According to hybrid DFT (HSE06), Ca3Cu2Zn2P4 in No. 164 has a wavenumber of the lowest-lying optical phonon at the Brillouin zone centre (negative if imaginary) of 65.46 1/cm.
According to r²SCAN+rVV10, Ti2Mo2Se5Te3 in No. 156 has a wavenumber of the lowest-lying optical phonon at the Brillouin zone centre (negative if imaginary) of 13.71 1/cm.